Calculated properties

[DFT (r2SCAN)] Ti2GeSi3 in Pmmn, interstitial S: volume that one added S atom takes up = 28.8 Å³, change of the cell's net moment with one S atom added = 0.00 μB
[DFT (r2SCAN)] FeCo4Ga in C2/m, point defect S_i: volume that one added S atom takes up = 18.3 Å³, change of the cell's net moment with one S atom added = -2.5 μB